| Formula | Space group | Theory | Volume [Å³/atom] |
|---|---|---|---|
| Ba4BiTe2Br | I4/mmm | DFT-PBEsol | 41.5 |
| NpLiRbBr5 | C2/c | r²SCAN+U | 37.3 |
| Ga6Zn12Mg | R-3 | DFT-r2SCAN | 15.6 |
| Ca2Pt2Zn | Immm | PET-OMAD-S (machine-learned potential) | 20.4 |